With PET-OMat-S (machine-learned potential), we obtain for ScInN2 (R-3m) a formation energy of -0.84 eV/atom. Calculations on monoclinic Cr3Te4 with DFT-r2SCAN yield a formation energy of -0.46 eV/atom.